Computed values

1. rhombohedral H$_2$HfMoO$_6$ (space group R-3, #148): PET-MAD-S 1.6 (machine-learned potential) unit-cell volume (hexagonal axes, Z = 3) 269.5 Å³